Formula & Space group & Functional & Result \\
\hline
orthorhombic Zr$_{2}$CaSrO$_{6}$ & Imm2 & SevenNet-0+D3(BJ) (machine-learned potential) & cell volume 273.9 Å³; number of formula units Z 2 \\
triclinic Mn$_{13}$Ge$_{2}$ & P$\bar{1}$ & r²SCAN & cell volume (Z = 1) 222.0 Å³; volume per atom 14.80 Å³ \\